Calculated properties

| formula | theory | shear modulus G [GPa] | Young's modulus [GPa] |
|---|---|---|---|
| 2H-molybdenum sulfide selenide | r2SCAN+rVV10 | 38 | 92 |